Calculated properties

formula	space group	functional	result
Mn2Co2Ni2InGa	P-4m2	r2SCAN	bulk resistivity times mean free path along the axis where the product is largest 13.8 ×10⁻¹⁶ Ω m²; degree of spin polarization of the current 88 %
Ca3Cu2Ga9	Immm	r2SCAN	bulk resistivity times mean free path along the axis where the product is largest 44.1 ×10⁻¹⁶ Ω m²
SrY3S4	No. 65	r2SCAN	bulk resistivity times mean free path along the axis where the product is largest 16.9 ×10⁻¹⁶ Ω m²
Zn4Ga2Al	No. 166	r2SCAN	bulk resistivity times mean free path along the axis where the product is largest 8.46 ×10⁻¹⁶ Ω m²
La8InGa2	No. 71	r2SCAN	bulk resistivity times mean free path along the axis where the product is largest 25.9 ×10⁻¹⁶ Ω m²
Ta2FeCoRh2Zn2	P-4m2	r2SCAN	bulk resistivity times mean free path along the axis where the product is largest 17.3 ×10⁻¹⁶ Ω m²; degree of spin polarization of the current -2 %
Co5IrTe12	No. 12	r²SCAN+rVV10	bulk resistivity times mean free path along the axis where the product is largest 97.5 ×10⁻¹⁶ Ω m²
LuFe6Sn6	P6/mmm	r2SCAN	bulk resistivity times mean free path along the axis where the product is largest 27.9 ×10⁻¹⁶ Ω m²